Computed values

PtCu$_2$Al (P4/mmm)
functional: MS-B86bl
unit cell volume (4 atoms): 51.61 Å³

U4Ga13 (Im-3m)
functional: PBE
cell volume V (Z = 2): 652.1 Å³

K$_2$TaNbS$_6$ (P4/mmm)
functional: LDA
unit-cell volume (10 atoms): 217.8 Å³

Ag$_{12}$Au$_3$In (P4/mmm)
functional: r²SCAN
unit-cell volume: 281.0 Å³
number of atoms in the cell: 16

KLi (Pm$\bar{3}$m)
functional: PBEsol
unit-cell volume: 88.47 Å³
number of formula units Z: 1

Co$_2$TiAl (P4/mmm)
functional: r²SCAN
unit-cell volume: 49.13 Å³
number of atoms in the cell: 4

MnGeN$_2$ (R$\bar{3}$m)
functional: r²SCAN
remark: not the ground state
unit cell volume (hexagonal axes): 128.6 Å³
number of formula units Z: 3

LuCoIn$_4$Sn (P4/mmm)
functional: r2SCAN+rVV10
unit cell volume (7 atoms): 151.2 Å³
volume per atom: 21.60 Å³

Li$_2$InGaSe$_4$ (I$\bar{4}$2m)
functional: r²SCAN
conventional cell volume (16 atoms): 395.4 Å³
volume per atom: 24.71 Å³

EuHgSe$_2$ (Pmc2$_1$)
functional: PBE+U
unit cell volume (Z = 4): 465.9 Å³

KSiTe (Fm$\bar{3}$)
functional: r2SCAN+rVV10
unit-cell volume: 8026 Å³
number of atoms in the cell: 240

V$_6$BiSb$_3$ (R3m)
functional: PBEsol
cell volume (hexagonal axes): 525.7 Å³
number of atoms in the cell: 30

Sc2RhCuAl4 (Amm2)
functional: r²SCAN
unit cell volume (16 atoms): 266.1 Å³

SrCaScGeO6 (F-43m)
functional: PBEsol
conventional cell volume: 477.2 Å³
number of formula units Z: 4
volume per atom: 11.93 Å³

Cd$_5$ZnS$_5$Se (P2)
functional: LDA
cell volume V (Z = 1): 285.8 Å³

TaRh$_2$Zn (P4/mmm)
functional: r²SCAN
volume of the unit cell: 58.27 Å³
number of formula units Z: 1

IrNi$_3$ (R$\bar{3}$m)
functional: PET-OMat-S (machine-learned potential)
unit cell volume (hexagonal axes, 12 atoms): 144.6 Å³

RuNiCu (P3m1)
functional: PBEsol
cell volume V (Z = 1): 35.73 Å³

Fe$_3$Ir$_5$ (Cmmm)
functional: r²SCAN
conventional cell volume: 217.3 Å³
number of formula units Z: 2

Li$_2$AuI (Fm$\bar{3}$m)
functional: rSCAN
unit-cell volume (Z = 4): 356.0 Å³

AlSc$_2$N$_3$ (Immm)
functional: PET-OMat-S (machine-learned potential)
volume of the unit cell (Z = 2): 127.2 Å³

SrBr$_2$ (Pnma)
functional: r2SCAN+rVV10
conventional cell volume (12 atoms): 359.3 Å³

LuAlO$_3$ (R3c)
functional: PET-MAD-S 1.6 (machine-learned potential)
cell volume (hexagonal axes): 301.2 Å³
number of atoms in the cell: 30
volume per atom: 10.04 Å³

Pt$_2$Al (I4/mmm)
functional: r2SCAN+SOC
unit cell volume (Z = 2): 87.27 Å³
volume per atom: 14.55 Å³